Task: estimate the MACE-MPA-0 (machine-learned potential) result for HfO2 (space group Pca21).
Answer: unit cell volume (12 atoms) 134.9 Å³ and volume per atom 11.24 Å³

Task: estimate the PBE+D3 result for ZrB12 (space group Fm-3m).
Answer: cell volume V 396.2 Å³, number of atoms in the cell 52 and volume per atom 7.620 Å³

Q: What does r2SCAN+D3(BJ)-ATM give for monoclinic C8H6N2S6 (space group P21/c, No. 14)?
A: The cell volume is 597.4 Å³ and the number of atoms in the cell is 44.

Q: What does r2SCAN+rVV10 give for AuMo2S4Br (space group Pmc21)?
A: The cell volume is 338.7 Å³, the number of formula units Z is 2 and the volume per atom is 21.17 Å³.